{"compound": "tantalum silicide TaSi", "space_group": "Cmcm, no. 63", "method": "DFT (r2SCAN)", "volume of the conventional unit cell (8 atoms) [Å³]": 121.0}
{"compound": "Ni3Sn2Bi2", "space_group": "C2/m", "method": "WC", "volume of the conventional unit cell (14 atoms) [Å³]": 269.3, "volume per atom [Å³]": 19.24}
{"compound": "Pt-Ag-Ga compound Pt12AgGa3", "space_group": "P4/mmm, no. 123", "method": "DFT (r2SCAN)", "volume of the conventional unit cell (16 atoms) [Å³]": 241.9}
{"compound": "copper tin antimonide Cu6SnSb", "space_group": "Fm-3m, no. 225", "method": "mBEEF", "volume of the conventional unit cell (Z = 4) [Å³]": 450.4}
{"compound": "calcium magnesium cadmium oxide Ca3MgCdO5", "space_group": "I4mm, no. 107", "method": "DFT (r2SCAN)", "volume of the conventional unit cell [Å³]": 256.8, "number of atoms in the cell": 20, "volume per atom [Å³]": 12.84}
{"compound": "barium calcium oxide BaCa3O4", "space_group": "Pm-3m, no. 221", "method": "DFT-PBEsol", "volume of the conventional unit cell [Å³]": 126.1, "number of formula units Z": 1}
{"compound": "CLaMo2Si2", "space_group": "P4/mmm, no. 123", "method": "DFT-PBEsol", "volume of the conventional unit cell (6 atoms) [Å³]": 95.94, "volume per atom [Å³]": 15.99}
{"compound": "GeMgPb2S4", "space_group": "Pmm2, no. 25", "method": "DFT (LDA)", "volume of the conventional unit cell (8 atoms) [Å³]": 170.9}